r2SCAN meta-GGA run on CaRh6Sn6 (No. 71) finished: energy above hull = 4 meV/atom, cohesive energy = 4.73 eV/atom, states at Fermi level = 0.28 per eV per atom, unenhanced Sommerfeld coefficient = 8.6 mJ/(mol K²), density = 9.52 g/cm³, formation energy with spin-orbit coupling = -0.544 eV/atom
r2SCAN+U run on InGaCrF6 (No. 5) finished: vibrational entropy (50 K) = 42.3 J/(mol K), vibrational entropy (100 K) = 99.0 J/(mol K), vibrational entropy (200 K) = 194.4 J/(mol K), vibrational entropy (298 K) = 266.4 J/(mol K), vibrational entropy (600 K) = 411.3 J/(mol K), vibrational entropy (1000 K) = 522.9 J/(mol K)
PBEsol+DMFT run on Ta2WMn(110) slab (No. 225), 6.6 Å thick film finished: electronic heat capacity coefficient γ = 24.044 mJ/(mol K²)
r2SCAN+U run on YMnTeO6 (No. 15) finished: vibrational entropy (50 K) = 8.1 J/(mol K), vibrational entropy (100 K) = 36.0 J/(mol K), vibrational entropy (200 K) = 100.8 J/(mol K), vibrational entropy (298 K) = 160.2 J/(mol K), vibrational entropy (600 K) = 292.5 J/(mol K), vibrational entropy (1000 K) = 401.4 J/(mol K)
r2SCAN meta-GGA run on BaCuAuSn2 (No. 119) finished: energy above hull = 65 meV/atom, cohesive energy = 3.65 eV/atom, states at Fermi level = 0.36 per eV per atom, unenhanced Sommerfeld coefficient = 4.30 mJ/(mol K²), density = 8.29 g/cm³, formation energy with spin-orbit coupling = -0.480 eV/atom
r2SCAN meta-GGA run on Hf2Co5ZnB2 (No. 127) finished: energy above hull = 0.0 meV/atom, cohesive energy = 5.47 eV/atom, states at Fermi level = 0.22 per eV per atom, unenhanced Sommerfeld coefficient = 5.2 mJ/(mol K²), density = 10.89 g/cm³, formation energy with spin-orbit coupling = -0.449 eV/atom
r2SCAN meta-GGA run on Ir2Pt (No. 164) finished: energy above hull = 47 meV/atom, cohesive energy = 6.60 eV/atom, states at Fermi level = 1.11 per eV per atom, unenhanced Sommerfeld coefficient = 7.83 mJ/(mol K²), density = 22.02 g/cm³, formation energy with spin-orbit coupling = 0.048 eV/atom
PBEsol+DMFT run on SrFeCoSi2 (No. 22) finished: electronic heat capacity coefficient γ = 9.220 mJ/(mol K²)
r2SCAN meta-GGA run on Y5Mg4Zn (No. 123) finished: energy above hull = 5 meV/atom, cohesive energy = 3.05 eV/atom, states at Fermi level = 0.85 per eV per atom, unenhanced Sommerfeld coefficient = 20.1 mJ/(mol K²), density = 3.78 g/cm³
PBEsol+DMFT run on WTaNb2C2 (No. 156) finished: electronic heat capacity coefficient γ = 5.862 mJ/(mol K²)
r2SCAN meta-GGA run on Ti4C3N (R-3m) finished: energy above hull = 6 meV/atom, cohesive energy = 7.04 eV/atom, states at Fermi level = 0.18 per eV per atom, unenhanced Sommerfeld coefficient = 3.36 mJ/(mol K²), density = 5.03 g/cm³
r2SCAN meta-GGA run on SrGa2H2 (P-3m1) finished: energy above hull = 0.0 meV/atom, cohesive energy = 2.94 eV/atom, states at Fermi level = 0.03 per eV per atom, unenhanced Sommerfeld coefficient = 0.40 mJ/(mol K²), density = 4.86 g/cm³
r2SCAN+rVV10 run on GdThAs2 (No. 166) finished: energy above hull = 2 meV/atom, cohesive energy = 5.89 eV/atom, states at Fermi level = 0.38 per eV per atom, unenhanced Sommerfeld coefficient = 3.60 mJ/(mol K²), density = 8.60 g/cm³, formation energy with spin-orbit coupling = -1.696 eV/atom
r2SCAN+rVV10 run on amorphous Sb11Se30Te59 (remark: a learned potential made the glass) finished: vibrational entropy at 300 K = 5.98 k_B per atom, zero-point energy = 18.1 meV/atom
r2SCAN+rVV10 run on Ag6TaVS8 (No. 115) finished: vibrational entropy (50 K) = 118 J/(mol K), vibrational entropy (100 K) = 243 J/(mol K), vibrational entropy (200 K) = 438 J/(mol K), vibrational entropy (298 K) = 578 J/(mol K), vibrational entropy (600 K) = 842 J/(mol K), vibrational entropy (1000 K) = 1043 J/(mol K)
r2SCAN meta-GGA run on Cu2NiS3 (No. 9) finished: energy above hull = 22 meV/atom, cohesive energy = 3.89 eV/atom, states at Fermi level = 0.63 per eV per atom, unenhanced Sommerfeld coefficient = 8.94 mJ/(mol K²), density = 4.61 g/cm³